Simulation summary

TmZn5 intermetallic (space group P63/mmc) was studied in r²SCAN, where its ρλ along the worst axis equals 27.3 ×10⁻¹⁶ Ω m².
Nb6TeSe2 (space group C2/m) was studied in r2SCAN+rVV10, where its ρλ along the worst axis equals 42.1 ×10⁻¹⁶ Ω m².
Within r²SCAN, Sc6Rh2Ag intermetallic (space group Immm) is found to have a ρλ along the worst axis of 39.3 ×10⁻¹⁶ Ω m².
Within r²SCAN, Ni14CuZn intermetallic (space group Amm2) is found to have a ρλ along the worst axis of 9.24 ×10⁻¹⁶ Ω m² and a transport spin polarization of 57 %.